Simulation summary

r2SCAN+rVV10, harmonic run on In1 S2 Sb1 Se1 in No. 160 finished: r2SCAN first phonon gap ω_top/ω_bottom (no gap = 1) = 1, DFT-r2SCAN zero point energy = 28.2 meV per atom, r²SCAN-calculated S_vib at 298 K = 187.0 J/(mol K)
r2SCAN+rVV10 run on As₂₁In₁₇Se₅₆S₆ glass (remark: a learned potential made the glass) finished: vibrational entropy at 300 K = 4.98 k_B per atom, vibrational zero-point energy = 25.8 meV per atom